Simulation summary

According to HSE06 hybrid DFT, MgSnSbAs [Cc] has a directional harmonic mean hole mass ⟨1/mh*⟩⁻¹ of 0.155 m_e.
At the DFT (PBEsol) level, CoRhTe2Br2 [Pm] (remark: doubtful) shows a directional harmonic mean hole mass ⟨1/mh*⟩⁻¹ of 2.407 m_e.